{"compound": "Ag2PuCl6", "space_group": "P21/c", "method": "HSE06 hybrid DFT", "calculated bandgap [eV]": 1.41}
{"compound": "Ni5Co2SiGe3", "space_group": "P3m1", "system": "under +1.8% shear between [1-100] and [11-20]", "method": "PBEsol+DMFT", "calculated bandgap [eV]": 0.00}